DFT results

NiPt5 (P4/mmm, tetragonal); PBEsol; unit-cell volume (Z = 1): 85.60 Å³; volume per atom: 14.27 Å³
TaW7 (P4/mmm); r²SCAN; unit-cell volume: 129.0 Å³; number of formula units Z: 1; volume per atom: 16.12 Å³
Ba2CrO3I (P4/nmm, tetragonal); r2SCAN+rVV10; unit-cell volume (14 atoms): 282.0 Å³
K5Pb3As3 (Pnma); r2SCAN+rVV10; unit-cell volume (Z = 4): 1533 Å³
HfMn3Zn8 (P3m1); PBEsol; unit-cell volume (12 atoms): 167.5 Å³
Ni7Pd2 (P-62m, hexagonal); PBEsol; unit-cell volume (9 atoms): 104.7 Å³; volume per atom: 11.63 Å³
Sr2Zn3O5 (Immm, orthorhombic); rigid-ion Morse (force field); unit-cell volume: 255.7 Å³; number of formula units Z: 2; volume per atom: 12.78 Å³
Na4SSe (Amm2); SevenNet-l3i5 (machine-learned potential); unit-cell volume: 267.9 Å³; number of formula units Z: 2
RbBSe3 (P21/c, monoclinic); r²SCAN; unit-cell volume: 554.1 Å³; number of atoms in the cell: 20
SnSi7 (P-43m, cubic); GFN1-xTB (tight binding); unit-cell volume: 183.7 Å³; number of atoms in the cell: 8
γ′-Ni3Al; SevenNet-l3i5 (machine-learned potential); unit-cell volume: 45.00 Å³; number of atoms in the cell: 4; volume per atom: 11.25 Å³
TcMnAs (P-62m, hexagonal); r²SCAN; unit-cell volume: 133.0 Å³; number of formula units Z: 3
BaLaMn2Se5 (P4/mmm, tetragonal); r2SCAN+rVV10; unit-cell volume (Z = 1): 235.4 Å³
V4N (Cmmm, orthorhombic); r²SCAN; unit-cell volume (10 atoms): 117.0 Å³; volume per atom: 11.70 Å³
LaAu2GaSn (P4/nmm, tetragonal); r2SCAN+SOC; unit-cell volume: 224.0 Å³; number of formula units Z: 2
TmAu3 (Pmmn, orthorhombic); HSE06+D3; unit-cell volume: 145.6 Å³; number of formula units Z: 2
Cd5SSeTe3 (R3m, rhombohedral); PBEsol; unit-cell volume (hexagonal axes, 30 atoms): 927.9 Å³; volume per atom: 30.93 Å³
PbCd4Se5 (Imm2); PET-MAD-S 1.6 (machine-learned potential); unit-cell volume (Z = 2): 615.4 Å³
NaLiMg2F6 (Amm2, orthorhombic); PET-MAD-S 1.6 (machine-learned potential); unit-cell volume: 207.0 Å³; number of atoms in the cell: 20
CuAuHgSiSe4 (I-4, tetragonal); HISS; unit-cell volume: 378.9 Å³; number of formula units Z: 2
SbGaSeTe2 (R3m, rhombohedral); PBE+D3(BJ); unit-cell volume (hexagonal axes, Z = 3): 405.3 Å³; volume per atom: 27.02 Å³
Rb7NaZn2O6 (P-1); r2SCAN+rVV10; unit-cell volume: 654.7 Å³; number of formula units Z: 2
Ba2ZnSeO6 (Fm-3m, cubic); PET-OMat-S (machine-learned potential); unit-cell volume (Z = 4): 531.0 Å³
Mg4Rh7As6 (Im-3m); revTPSS; unit-cell volume (34 atoms): 522.6 Å³